DFT results

r2SCAN gives BaSi(PO4)2 in R-3m a principal EFG component V_zz at the Ba site of 21.0 ×10²¹ V/m², an electric field gradient asymmetry η at the barium nucleus of 0.00, an absolute value of eQV_zz/h at the barium nucleus of 120 MHz, a position of the highest-frequency peak in the barium NQR spectrum of 60.0 MHz, a principal EFG component V_zz at the Si site of 0.36 ×10²¹ V/m² and an electric field gradient asymmetry η at the silicon nucleus of 0.00.
r2SCAN gives ZrCu3Zn2 in P63/mmc a principal EFG component V_zz at the Zr site of -4.27 ×10²¹ V/m², an electric field gradient asymmetry η at the zirconium nucleus of 0.00, an absolute value of eQV_zz/h at the zirconium nucleus of 18.2 MHz, a position of the highest-frequency peak in the zirconium NQR spectrum of 5.45 MHz, a principal EFG component V_zz at the Zn site of 2.90 ×10²¹ V/m² and an electric field gradient asymmetry η at the zinc nucleus of 0.00.
r²SCAN+rVV10 gives ThTe3 (thorium tritelluride) in P21/m a principal EFG component V_zz at the Th site of 5.45 ×10²¹ V/m², an electric field gradient asymmetry η at the thorium nucleus of 0.98, an absolute value of eQV_zz/h at the thorium nucleus of 410 MHz and a position of the highest-frequency peak in the thorium NQR spectrum of 109 MHz.
r²SCAN+U gives MnTa2O6 in P42/mnm a principal EFG component V_zz at the Mn site of 2.58 ×10²¹ V/m², an electric field gradient asymmetry η at the manganese nucleus of 0.77, an absolute value of eQV_zz/h at the manganese nucleus of 20.6 MHz, a position of the highest-frequency peak in the manganese NQR spectrum of 5.65 MHz, a principal EFG component V_zz at the Ta site of 8.85 ×10²¹ V/m² and an electric field gradient asymmetry η at the tantalum nucleus of 0.39.
r2SCAN gives Y2ScRu2 in Immm a principal EFG component V_zz at the Y site of -3.84 ×10²¹ V/m², an electric field gradient asymmetry η at the yttrium nucleus of 0.14, a principal EFG component V_zz at the Sc site of 4.93 ×10²¹ V/m², an electric field gradient asymmetry η at the scandium nucleus of 0.25, an absolute value of eQV_zz/h at the scandium nucleus of 26.2 MHz and a position of the highest-frequency peak in the scandium NQR spectrum of 5.58 MHz.
r2SCAN gives Na3BS3 (sodium orthothioborate) in C2/c a principal EFG component V_zz at the B site of 2.40 ×10²¹ V/m², an electric field gradient asymmetry η at the boron nucleus of 0.09, an absolute value of eQV_zz/h at the boron nucleus of 2.36 MHz and a position of the highest-frequency peak in the boron NQR spectrum of 1.18 MHz.
r2SCAN gives Sr2Rh2Ga in Immm a principal EFG component V_zz at the Ga site of 13.0 ×10²¹ V/m², an electric field gradient asymmetry η at the gallium nucleus of 0.36, an absolute value of eQV_zz/h at the gallium nucleus of 53.6 MHz and a position of the highest-frequency peak in the gallium NQR spectrum of 27.4 MHz.
r²SCAN+U predicts that RbU2O6 in Imma has a principal EFG component V_zz at the Rb site of 0.92 ×10²¹ V/m², an electric field gradient asymmetry η at the rubidium nucleus of 0.68, an absolute value of eQV_zz/h at the rubidium nucleus of 2.97 MHz and a position of the highest-frequency peak in the rubidium NQR spectrum of 1.60 MHz.
r²SCAN+U predicts that LaMo2O6 in P21 has a principal EFG component V_zz at the La site of -5.28 ×10²¹ V/m², an electric field gradient asymmetry η at the lanthanum nucleus of 0.65, an absolute value of eQV_zz/h at the lanthanum nucleus of 26.3 MHz and a position of the highest-frequency peak in the lanthanum NQR spectrum of 5.39 MHz.
r2SCAN gives MgCuAu6 in P4/mmm a principal EFG component V_zz at the Mg site of -0.07 ×10²¹ V/m², an electric field gradient asymmetry η at the magnesium nucleus of 0.00, an absolute value of eQV_zz/h at the magnesium nucleus of 0.350 MHz and a position of the highest-frequency peak in the magnesium NQR spectrum of 0.105 MHz.
r2SCAN gives Mg2Pd7Sb2 in Imm2 a principal EFG component V_zz at the Sb site of 4.57 ×10²¹ V/m², an electric field gradient asymmetry η at the antimony nucleus of 0.72, an absolute value of eQV_zz/h at the antimony nucleus of 60.0 MHz and a position of the highest-frequency peak in the antimony NQR spectrum of 16.6 MHz.
r2SCAN gives BaCa2ZnF8 in P-1 a principal EFG component V_zz at the Ba site of -15.6 ×10²¹ V/m², an electric field gradient asymmetry η at the barium nucleus of 0.48, an absolute value of eQV_zz/h at the barium nucleus of 89.2 MHz, a position of the highest-frequency peak in the barium NQR spectrum of 46.3 MHz, a principal EFG component V_zz at the Ca site of 2.30 ×10²¹ V/m² and an electric field gradient asymmetry η at the calcium nucleus of 0.12.
r2SCAN predicts that AcMgZn2In in I-4m2 has a principal EFG component V_zz at the Zn site of 0.61 ×10²¹ V/m², an electric field gradient asymmetry η at the zinc nucleus of 0.60, an absolute value of eQV_zz/h at the zinc nucleus of 1.81 MHz, a position of the highest-frequency peak in the zinc NQR spectrum of 0.511 MHz, a principal EFG component V_zz at the In site of -3.80 ×10²¹ V/m² and an electric field gradient asymmetry η at the indium nucleus of 0.00.
r2SCAN predicts that Hf4RhAl in I422 has a principal EFG component V_zz at the Hf site of 14.9 ×10²¹ V/m², an electric field gradient asymmetry η at the hafnium nucleus of 0.77, an absolute value of eQV_zz/h at the hafnium nucleus of 1218 MHz, a position of the highest-frequency peak in the hafnium NQR spectrum of 245 MHz, a principal EFG component V_zz at the Rh site of -3.91 ×10²¹ V/m² and an electric field gradient asymmetry η at the rhodium nucleus of 0.00.
r²SCAN+rVV10 predicts that NaAc2TaS6 in R-3 has a principal EFG component V_zz at the Na site of 0.53 ×10²¹ V/m², an electric field gradient asymmetry η at the sodium nucleus of 0.00, an absolute value of eQV_zz/h at the sodium nucleus of 1.34 MHz, a position of the highest-frequency peak in the sodium NQR spectrum of 0.670 MHz, a principal EFG component V_zz at the Ac site of 20.2 ×10²¹ V/m² and an electric field gradient asymmetry η at the actinium nucleus of 0.00.
r2SCAN gives AgGaAl6 in P4/mmm a principal EFG component V_zz at the Ag site of -1.42 ×10²¹ V/m², an electric field gradient asymmetry η at the silver nucleus of 0.00, a principal EFG component V_zz at the Ga site of -2.42 ×10²¹ V/m², an electric field gradient asymmetry η at the gallium nucleus of 0.00, an absolute value of eQV_zz/h at the gallium nucleus of 9.99 MHz and a position of the highest-frequency peak in the gallium NQR spectrum of 5.00 MHz.
r2SCAN predicts that KNi2S2 in I4/mmm has a principal EFG component V_zz at the K site of -1.04 ×10²¹ V/m², an electric field gradient asymmetry η at the potassium nucleus of 0.00, an absolute value of eQV_zz/h at the potassium nucleus of 1.52 MHz, a position of the highest-frequency peak in the potassium NQR spectrum of 0.759 MHz, a principal EFG component V_zz at the Ni site of -2.81 ×10²¹ V/m² and an electric field gradient asymmetry η at the nickel nucleus of 0.00.
r2SCAN predicts that GdOsRhSi2 in I-4m2 has a principal EFG component V_zz at the Si site of -1.82 ×10²¹ V/m² and an electric field gradient asymmetry η at the silicon nucleus of 0.53.
r2SCAN predicts that Ce2Rh6P in Fm-3m has a principal EFG component V_zz at the Ce site of 0.00 ×10²¹ V/m², a principal EFG component V_zz at the Rh site of -5.45 ×10²¹ V/m², an electric field gradient asymmetry η at the rhodium nucleus of 0.00 and a principal EFG component V_zz at the P site of 0.00 ×10²¹ V/m².
r2SCAN gives Sc2HfGa6 in P6/mmm a principal EFG component V_zz at the Sc site of -2.28 ×10²¹ V/m², an electric field gradient asymmetry η at the scandium nucleus of 0.00, an absolute value of eQV_zz/h at the scandium nucleus of 12.1 MHz, a position of the highest-frequency peak in the scandium NQR spectrum of 2.60 MHz, a principal EFG component V_zz at the Hf site of -14.9 ×10²¹ V/m² and an electric field gradient asymmetry η at the hafnium nucleus of 0.00.
r2SCAN gives SrRh2Zn2B in P4/mmm a principal EFG component V_zz at the Zn site of -5.60 ×10²¹ V/m², an electric field gradient asymmetry η at the zinc nucleus of 0.00, an absolute value of eQV_zz/h at the zinc nucleus of 16.5 MHz, a position of the highest-frequency peak in the zinc NQR spectrum of 4.95 MHz, a principal EFG component V_zz at the B site of 1.74 ×10²¹ V/m² and an electric field gradient asymmetry η at the boron nucleus of 0.00.
r²SCAN+rVV10 gives MgAl2Te2Se2 in C2 a principal EFG component V_zz at the Se site of -16.0 ×10²¹ V/m² and an electric field gradient asymmetry η at the selenium nucleus of 0.65.
r2SCAN gives Cr2Mn3Ga in P4/mmm a principal EFG component V_zz at the Cr site of -0.16 ×10²¹ V/m², an electric field gradient asymmetry η at the chromium nucleus of 0.00, an absolute value of eQV_zz/h at the chromium nucleus of 0.598 MHz, a position of the highest-frequency peak in the chromium NQR spectrum of 0.299 MHz, a principal EFG component V_zz at the Ga site of -3.37 ×10²¹ V/m² and an electric field gradient asymmetry η at the gallium nucleus of 0.00.
r²SCAN+rVV10 gives CsNdS2 in P63/mmc a principal EFG component V_zz at the Cs site of -15.5 ×10²¹ V/m², an electric field gradient asymmetry η at the cesium nucleus of 0.00, an absolute value of eQV_zz/h at the cesium nucleus of 1.29 MHz, a position of the highest-frequency peak in the cesium NQR spectrum of 0.276 MHz, a principal EFG component V_zz at the S site of 0.016 ×10²¹ V/m² and an electric field gradient asymmetry η at the sulfur nucleus of 0.00.